vdW-DF2 predicts that rhombohedral NbAs6O12 (R-3, rhombohedral) has a cell volume (hexagonal axes, 57 atoms) of 889.5 Å³ and a volume per atom of 15.61 Å³.

TPSS gives cubic SnPb3Se4 (Pm-3m, cubic) a unit cell volume (8 atoms) of 233.8 Å³ and a volume per atom of 29.22 Å³.

PBEsol predicts that orthorhombic CaMoO3 (Imma, orthorhombic) has a unit cell volume (Z = 4) of 233.2 Å³ and a volume per atom of 11.66 Å³.

r²SCAN+rVV10 predicts that orthorhombic Na2H2S3O10F2 (P21212, orthorhombic) has a unit cell volume (Z = 2) of 508.1 Å³.

r²SCAN+rVV10 gives monoclinic Li2ScPaTe4 (P2/m, monoclinic) a volume of the conventional unit cell (Z = 1) of 217.8 Å³ and a volume per atom of 27.23 Å³.

r2SCAN gives Ti6TaRh5 (Immm) a unit-cell volume (24 atoms) of 360.2 Å³.

PET-OMAD-S (machine-learned potential) predicts that cubic RhTe (Fm-3m, cubic) has a conventional cell volume of 160.0 Å³, a number of formula units Z of 4 and a volume per atom of 20.00 Å³.

r2SCAN predicts that Li2MgTiO4 (P2/c) has a conventional cell volume (16 atoms) of 142.1 Å³.

PET-OMat-S (machine-learned potential) predicts that monoclinic Ag5In (C2/m, monoclinic) has a unit cell volume of 223.0 Å³ and a number of formula units Z of 2.

PBEsol gives Al2NP (P3m1) a unit cell volume (Z = 1) of 59.77 Å³ and a volume per atom of 14.94 Å³.

PBEsol gives monoclinic Cu2AlGaBr8 (C2, monoclinic) a cell volume (24 atoms) of 690.6 Å³.

r²SCAN+rVV10 gives orthorhombic MgBe2Te3 (Cmc21, orthorhombic) a conventional cell volume of 618.0 Å³ and a number of atoms in the cell of 24.

PET-MAD-S 1.6 (machine-learned potential) predicts that InGaAlN3 (I4mm) has a cell volume (Z = 2) of 130.5 Å³.

HSE06+D3 predicts that rhombohedral HgCdTe2 (R3m, rhombohedral) has a unit cell volume (hexagonal axes) of 401.3 Å³, a number of formula units Z of 3 and a volume per atom of 33.44 Å³.

LDA predicts that monoclinic Na2YBiTe2Se2 (P2/m, monoclinic) has a volume of the conventional unit cell (Z = 1) of 223.0 Å³ and a volume per atom of 27.87 Å³.

PET-OMat-S (machine-learned potential) gives Pb4SSe2Te (Cm) a unit cell volume (16 atoms) of 488.2 Å³.